First-principles data

RbSmCdCl6 [P-31c]
functional: r2SCAN+rVV10
conduction-band effective mass: 1.20 m_0

LaNbO4 [I4_1/a, no. 88]
functional: r²SCAN
conduction-band effective mass: 3.60 m_0

AlGaTe2 [Cm], +3% biaxial strain in the (001) plane, other dimensions held
functional: r2SCAN+D3(BJ)
remark: doubtful
conduction-band effective mass: 0.30 m_0

RbCuZnF6 [Imma, no. 74]
functional: r²SCAN
conduction-band effective mass: 3.50 m_0